Calculated properties

Compound & Space group & Functional & Remark & Result & experimental value \\
\hline
BaSc$_2$O$_4$ & Cmcm, #63 & r2SCAN & - & E$_{hull}$ 88 meV atom⁻¹; energy of cohesion 6.58 eV/atom; density ρ 5.12 g/cm3 & - \\
BaNiCo$_2$F$_8$ & P$\bar{1}$, #2 & r2SCAN+U & - & E$_{hull}$ 107 meV atom⁻¹; density ρ 4.56 g/cm3 & - \\
Fr2NiMnF6 & R3m & r2SCAN+U & - & E$_{hull}$ 0.0 meV atom⁻¹; density ρ 6.48 g/cm3; SOC-corrected formation energy -2.781 eV/atom & - \\
Li$_2$Pb$_9$(P$_4$O$_{13}$)$_2$(P$_2$O$_7$)$_2$ & P$\bar{1}$, #2 & r2SCAN & - & E$_{hull}$ 3 meV atom⁻¹; energy of cohesion 5.10 eV/atom; density ρ 5.58 g/cm3; SOC-corrected formation energy -2.143 eV/atom & - \\
CsGaBr$_4$ & Pnma, #62 & r2SCAN+rVV10 & - & E$_{hull}$ 10 meV atom⁻¹; energy of cohesion 3.03 eV/atom; density ρ 3.94 g/cm3 & - \\
RbNiCrF$_6$ & P312, #149 & r2SCAN+U & - & E$_{hull}$ 17 meV atom⁻¹; density ρ 3.54 g/cm3 & - \\
RbAgBrF & P$\bar{6}$m2, #187 & r2SCAN+rVV10 & - & E$_{hull}$ 32 meV atom⁻¹; energy of cohesion 3.24 eV/atom; density ρ 5.17 g/cm3 & - \\
ZnTeO$_3$ & Pbca, #61 & r2SCAN & - & E$_{hull}$ 0.0 meV atom⁻¹; energy of cohesion 3.78 eV/atom; density ρ 5.56 g/cm3; SOC-corrected formation energy -1.316 eV/atom & density = 5.31 g/cm³ (experimental, not X-ray density), formation enthalpy = -717.4 kJ/mol (crystalline) \\
Na$_3$LaI$_6$ & C2, #5 & r2SCAN+rVV10 & - & E$_{hull}$ 32 meV atom⁻¹; energy of cohesion 3.19 eV/atom; density ρ 4.13 g/cm3; SOC-corrected formation energy -1.545 eV/atom & - \\
CsNa$_2$Cd$_2$F$_7$ & I4/mmm, #139 & r2SCAN & - & E$_{hull}$ 21 meV atom⁻¹; energy of cohesion 3.65 eV/atom; density ρ 4.71 g/cm3 & - \\
C6H16AuBF4N4 & C2/c & r2SCAN+rVV10 & - & E$_{hull}$ 152 meV atom⁻¹; energy of cohesion 4.28 eV/atom; density ρ 2.54 g/cm3; SOC-corrected formation energy -0.635 eV/atom & - \\
Cd$_3$TeS$_2$ & Fdd2, #43 & r2SCAN+rVV10 & - & E$_{hull}$ 23 meV atom⁻¹; energy of cohesion 2.78 eV/atom; density ρ 5.25 g/cm3; SOC-corrected formation energy -0.669 eV/atom & - \\
Rb2Mo2O7 & P-1 & r2SCAN & - & E$_{hull}$ 0.0 meV atom⁻¹; energy of cohesion 5.21 eV/atom; density ρ 4.08 g/cm3 & - \\
Cs$_2$Cd$_3$SiAs$_4$ & C222, #21 & r2SCAN+rVV10 & - & E$_{hull}$ 16 meV atom⁻¹; energy of cohesion 2.68 eV/atom; density ρ 5.45 g/cm3 & - \\
Na$_6$NiBr$_6$Cl$_2$ & Fm$\bar{3}$m, #225 & r2SCAN+U+rVV10 & - & E$_{hull}$ 24 meV atom⁻¹; density ρ 3.28 g/cm3 & - \\
CaTa2O6 & Pnma & r2SCAN & - & E$_{hull}$ 0.0 meV atom⁻¹; energy of cohesion 7.18 eV/atom; density ρ 7.41 g/cm3; SOC-corrected formation energy -3.287 eV/atom & - \\
KAu$_2$F$_7$ & C2/c, #15 & r2SCAN & - & E$_{hull}$ 15 meV atom⁻¹; energy of cohesion 3.01 eV/atom; density ρ 5.57 g/cm3; SOC-corrected formation energy -1.648 eV/atom & - \\
AlCrTaO6 & P42nm & r2SCAN & - & E$_{hull}$ 63 meV atom⁻¹; energy of cohesion 6.37 eV/atom; density ρ 6.57 g/cm3; SOC-corrected formation energy -2.804 eV/atom & - \\
Tl$_2$CdSnSe$_4$ & I$\bar{4}$2m, #121 & r2SCAN+rVV10 & - & E$_{hull}$ 0.0 meV atom⁻¹; energy of cohesion 3.10 eV/atom; density ρ 7.12 g/cm3; SOC-corrected formation energy -0.523 eV/atom & density = 7.144 g/cm³ (α, tetragonal, from X-ray lattice parameters) \\
TeSe2O6 & R3 & r2SCAN+rVV10 & - & E$_{hull}$ 113 meV atom⁻¹; energy of cohesion 3.55 eV/atom; density ρ 4.58 g/cm3; SOC-corrected formation energy -0.761 eV/atom & - \\
Tl5NbS4Cl2 & Amm2 & r2SCAN+rVV10 & - & E$_{hull}$ 50 meV atom⁻¹; energy of cohesion 3.66 eV/atom; density ρ 5.95 g/cm3; SOC-corrected formation energy -0.802 eV/atom & - \\
PaI$_2$Br & Imm2, #44 & r2SCAN+rVV10 & - & E$_{hull}$ 37 meV atom⁻¹; energy of cohesion 4.07 eV/atom; density ρ 6.25 g/cm3; SOC-corrected formation energy -1.181 eV/atom & - \\
CaEr2S4 & Pnma & r2SCAN & 4f levels left out & E$_{hull}$ 0.0 meV atom⁻¹; density ρ 5.16 g/cm3 & density = 5.18 g/cm³ (orthorhombic) \\
Cs$_2$Sb$_2$B$_2$O$_7$ & P$\bar{3}$m1, #164 & r2SCAN & - & E$_{hull}$ 44 meV atom⁻¹; energy of cohesion 4.99 eV/atom; density ρ 4.86 g/cm3; SOC-corrected formation energy -2.003 eV/atom & - \\
SrPuO$_3$ & Imma, #74 & r2SCAN & - & E$_{hull}$ 42 meV atom⁻¹; energy of cohesion 6.03 eV/atom; density ρ 7.97 g/cm3; SOC-corrected formation energy -3.354 eV/atom & - \\
Sn2(BF4)F3 & Pnma & r2SCAN+rVV10 & - & E$_{hull}$ 0.0 meV atom⁻¹; energy of cohesion 4.68 eV/atom; density ρ 4.15 g/cm3; SOC-corrected formation energy -2.726 eV/atom & - \\
C$_9$H$_3$BCl$_4$F$_2$N$_2$ & P$\bar{1}$, #2 & r2SCAN+rVV10 & - & E$_{hull}$ 209 meV atom⁻¹; energy of cohesion 5.19 eV/atom; density ρ 1.96 g/cm3 & - \\
LaAgTe$_2$ & Amm2, #38 & r2SCAN+rVV10 & - & E$_{hull}$ 109 meV atom⁻¹; energy of cohesion 4.22 eV/atom; density ρ 6.51 g/cm3; SOC-corrected formation energy -1.116 eV/atom & - \\
(NH4)2Nd2(CO3)(C2O4)3·2H2O & P-1 & r2SCAN+rVV10 & 4f levels left out & E$_{hull}$ 29 meV atom⁻¹; density ρ 2.90 g/cm3 & - \\
RaSrMgWO$_6$ & F$\bar{4}$3m, #216 & r2SCAN & - & E$_{hull}$ 23 meV atom⁻¹; energy of cohesion 5.94 eV/atom; density ρ 7.75 g/cm3; SOC-corrected formation energy -2.935 eV/atom & - \\
Ni$_4$GeVO$_8$ & I$\bar{4}$m2, #119 & r2SCAN+U & - & E$_{hull}$ 8 meV atom⁻¹; density ρ 5.73 g/cm3 & - \\
Y8CoAl3 & P63mc & r2SCAN & - & E$_{hull}$ 0.0 meV atom⁻¹; energy of cohesion 4.33 eV/atom; density ρ 4.51 g/cm3 & - \\